Simulation summary

crystal & symmetry & method & RMS atomic displacement (F, a axis, 298 K) [Å] & root-mean-square displacement of fluorine atoms along b at 298 K [Å] & rms vibrational amplitude of fluorine in the c direction at 298 K [Å] \\
\hline
ZnAu2F8 & P21/c & DFT (r2SCAN) & 0.133 & 0.162 & 0.131 \\